Calculated properties

formula  space group  method  result
ZnBa2TeO6  Fm-3m  DFT-r2SCAN  cell volume V 540.8 Å³; number of formula units Z 4; volume per atom 13.52 Å³
Ag2SnSTe2  P3m1  DFT-PBEsol  unit-cell volume 139.7 Å³; number of atoms in the cell 6
C6H18Cl2CoN18O4  P1  r²SCAN+rVV10  volume of the unit cell (49 atoms) 440.0 Å³; volume per atom 8.980 Å³
Ca4SSe3  R-3m  MS-PBEl  volume of the conventional unit cell (hexagonal axes) 632.0 Å³; number of atoms in the cell 24
gamma-Na2BeF4  Pnma  DFT-r2SCAN  volume of the unit cell 343.3 Å³; number of atoms in the cell 28
B2 PdAl  Pm-3m  rev-vdW-DF2  volume of the unit cell (2 atoms) 28.71 Å³; volume per atom 14.35 Å³
LuIrAl  P-62m  DFT-PBEsol  unit cell volume (9 atoms) 161.9 Å³
SnBeK2Se4  I-42m  r²SCAN+rVV10  cell volume V (16 atoms) 409.9 Å³
Ti3S  Cmcm  DFT-r2SCAN  volume of the unit cell 240.0 Å³; number of formula units Z 4; volume per atom 15.00 Å³
Fe6TaZr2  P-3m1  DFT-PBEsol  unit-cell volume (Z = 2) 241.2 Å³
HgPbK2F8  P2/m  DFT-r2SCAN  unit cell volume 207.5 Å³; number of atoms in the cell 12; volume per atom 17.29 Å³
Tl4SbPBi2  I-4  DFT-HSE06  volume of the unit cell 577.4 Å³; number of formula units Z 2